Simulation summary

1. Cu2BeSiS4 (space group I-42m): r²SCAN highest infrared-active longitudinal optical mode frequency 605 cm⁻¹
2. schafarzikite-type MnSb2O4: r2SCAN+U and HSE06 highest infrared-active longitudinal optical mode frequency 705 cm⁻¹
3. NaTmS2O8 (space group P21/m, No. 11): r²SCAN highest infrared-active longitudinal optical mode frequency 1315 cm⁻¹
4. zinc phosphorus triselenide (space group R-3, No. 148): r2SCAN and r2SCAN+rVV10 highest infrared-active longitudinal optical mode frequency 450 cm⁻¹